DFT results

Task: estimate the hybrid DFT (HSE06) result for rock-salt ZrN (Fm-3m) (+4.5% shear strain between [001] and [110]).
Answer: lowest zone-centre optic mode frequency (negative when imaginary) 503.6 cm⁻¹

Task: estimate the r2SCAN+D4 result for CaCdOSe (P63mc).
Answer: lowest zone-centre optic mode frequency (negative when imaginary) 45.13 cm⁻¹, ε<sub>∞</sub> (isotropic average) 5.100 and orientationally averaged refractive index in the long-wavelength limit 2.258